Computed values

We ran GGA-PBEsol on Ga4P3Sb (Amm2) (remark: doubtful: the gap is so narrow that the bands may be crossed or inverted) and found that its calculated Eg is 0.1 eV.

We ran r²SCAN+rVV10 on IrBa6P2Br3 (C2/m) (at a temperature of 600 K) and found that its a-axis lattice thermal conductivity of a single 100 nm grain is 0.74 W m-1 K-1, its lattice thermal conductivity along the b axis within a single 100 nm grain is 0.69 W m-1 K-1 and its c-axis κph within one 100 nm crystallite is 0.51 W m-1 K-1.

When Ba2OF2 (Ibam) is calculated with r²SCAN shifted to the HSE06 gap, the direct optical absorption onset E_onset at 1 μm⁻¹ is 4.63 eV, the calculated optical absorption onset relative to Eg is 0.33 eV, the direct optical absorption onset E_onset at 10 μm⁻¹ is 5.75 eV, the direct contribution to the absorption coefficient at 589 nm is 0.00 per μm and the ideal solar cell efficiency for a 0.5 μm thick absorber with direct absorption only is 0.0 %.

When C7H6AgClO3 (C2/c) is calculated with r²SCAN+rVV10, the O 2p orbital occupancy per atom is 4.8, the O 2p-band center vs. VBM (occupied states) is -4.11 eV, the Cl 3p orbital occupancy per atom is 5.1 and the Cl 3p-band center vs. VBM (occupied states) is -3.16 eV.

When La3SbS2 (Immm) is calculated with HSE, the calculated Eg is 0.0 eV.

We ran GGA-PBEsol on InK3I4 (I4/mmm) (+1% [100] uniaxial strain) and found that its softest optical mode frequency at q = 0 (negative if unstable) is 16.29 cm^-1, its average electronic part of the relative permittivity is 3.982 and its n∞ (orientational average) is 1.995.

When Al_Sn in Sn2Ba3O7 (I4/mmm) is calculated with r²SCAN with HSE06 band edges (remark: further charges may be stable), the (0/-1) acceptor level above the valence band is 1.25 eV and the (0/-1) acceptor level below the conduction band is 2.29 eV.

We ran r²SCAN+rVV10 on Rb2NaNpCl6 (P21/c) and found that its Na–Cl nearest-neighbor distance is 2.73 Å, its Np–Cl nearest-neighbor distance is 2.73 Å and its Rb–Cl nearest-neighbor distance is 3.28 Å.